Calculations on Cs2KMn2Br7 (#139) with r2SCAN+U+rVV10 yield an E_hull of 43 meV/atom and a ρ of 4.06 g/cm3.
Calculations on LaFeSn2 (P-1) with r2SCAN yield a ΔEf of -0.41 eV atom⁻¹.